Calculations on Ga$_{4}$SeS$_{3}$ in P-3m1, #164 with the study of doping limits (r2SCAN+rVV10, against HSE06's band edges) yield a p-type doping limit above the VBM of -0.62 eV.